Calculated properties

revTPSS gives Ti3SnO8 (Immm, #71) (remark: doubtful: it includes the strain energy of another functional's geometry) an excess enthalpy over a mechanical mixture of P42/mnm SnO2 and P42/mnm TiO2 of 26.02 meV per atom.